Calculations on scandium platinum indium germanide (Sc₃PtIn₃Ge₂) [P6̄2m] with r2SCAN yield a states at Fermi level with spin-orbit coupling of 0.59 per eV per atom.
With r2SCAN, we obtain for beta-tungsten monoboride [Cmcm] an interband ε2 (0.5 eV) of 32, an interband ε2 (0.75 eV) of 38, an interband ε2 (1 eV) of 39, an interband ε2 (1.25 eV) of 26, an interband ε2 (1.5 eV) of 25 and an interband ε2 (2 eV) of 25.